DFT results

We ran r²SCAN+rVV10 on a-TiZrYLuO<sub>x</sub> (Ti:Zr:Y:Lu = 38:28:21:13) (remark: a learned potential made the glass) and found that its density ρ is 5.49 g cm⁻³.
We ran r²SCAN on Sn<sub>2</sub>IrTi<sub>6</sub> (space group P-62m, hexagonal) and found that its heat of formation is -0.48 eV per atom.
When MAX-phase GaCr<sub>2</sub>N is calculated with r²SCAN, the volume is 11.7 Å3/atom.
When Ti2S (space group Pnma) is calculated with r²SCAN, the stiffness matrix element C<sub>44</sub> is 102 GPa, the stiffness matrix element C<sub>55</sub> is 45.8 GPa and the stiffness matrix element C<sub>66</sub> is 113 GPa.